Calculated properties

Crystal	Space group	Theory	Result
Cs3Ag2ScF9	P-3m1	r2SCAN	unit-cell volume 266.2 Å³; number of formula units Z 1
PbSi7C8	P3m1	r2SCAN	unit-cell volume 179.2 Å³; number of formula units Z 1
Ti2VMoN4	Cm	GFN1-xTB (tight binding)	unit-cell volume (16 atoms) 135.9 Å³; volume per atom 8.491 Å³
Mo4Se5Te3	Pm	PBE+D3(BJ)	unit-cell volume 258.1 Å³; number of formula units Z 1; volume per atom 21.51 Å³